| compound | space group | case | method | remark | result |
|---|---|---|---|---|---|
| Cd4MgTe5 | R3m | indium substitutional on cadmium (In_Cd), site 3a at 0 0 0.2, in the growth that favours it most | r²SCAN+rVV10 with HSE06 band edges | further charges may be stable | E_form at the VBM (q = +1) -0.85 eV; E_form at the VBM (q = -1) 2.70 eV |
| PuTl3K2O6 | C2/m | - | r²SCAN+U | - | nearest-neighbour bond length d(Pu–O) 1.94 Å; nearest-neighbour bond length d(Tl–O) 2.50 Å; nearest-neighbour bond length d(K–O) 2.66 Å |
| rhombohedral PdCoO2(01-12) on tetragonal HfO2(100) | - | - | r²SCAN+rVV10 | this method failed a lab check: work of separation | W_sep 1.44 J/m2 |
| Ag5I4Cl | R3m | - | r²SCAN+rVV10 | - | V/N 32.8 A^3/atom |
| BiMg2O6P | Pnma | holmium substitutional on bismuth (Ho_Bi), in the growth that favours it most | r²SCAN with HSE06 band edges | - | defect formation enthalpy with the Fermi energy at midgap 1.39 eV |
| Nb0.75Ta0.25ON | P2_1/c | disordered solid solution | DFT-HSE06 | - | calculated E_gap with SO coupling 2.80 eV; calculated direct band gap 2.96 eV; calculated Eg bowing factor 0.29 eV |
| CuScY2 | Pnma | - | DFT-r2SCAN | - | nearest-neighbour bond length d(Sc–Cu) 2.60 Å; nearest-neighbour bond length d(Y–Cu) 2.84 Å |
| SnCrS3 | P2_1/m | - | r²SCAN+rVV10 | - | V/N 20.4 A^3/atom |
| HgHo2O4 | C2/m | - | DFT-r2SCAN | - | 5d-projected electron count per Ho site in the occupied bands 1.2; DOS-weighted average of E − E_VBM over occupied Ho 5d states -2.36 eV; 5d-projected electron count per Hg site in the occupied bands 9.6; DOS-weighted average of E − E_VBM over occupied Hg 5d states -6.04 eV; 2p-projected electron count per O site in the occupied bands 5.0; DOS-weighted average of E − E_VBM over occupied O 2p states -1.73 eV |
| GaZn5Sr2 | Cmcm | - | DFT-r2SCAN | - | ε″ (interband, 3 eV) 8.8; ε″ (interband, 5 eV) 3.8 |
| amorphous Al21.6Si14.9Y2.7O49.8N10.9 | - | - | r²SCAN+rVV10 | a learned potential made the glass | density ρ 3.043 g/cm³; Young's modulus 131.234 GPa; mean coordination of the cations 4.303; mean nearest-neighbour bond distance 1.811 Å; formation energy per atom -2.768 eV/atom |
| MgCu2SiTe4 | I-42m | iron substitutional on magnesium (Fe_Mg), in the growth that favours it most | r²SCAN+rVV10 with HSE06 band edges | further charges may be stable | defect formation enthalpy with the Fermi energy at midgap 0.90 eV |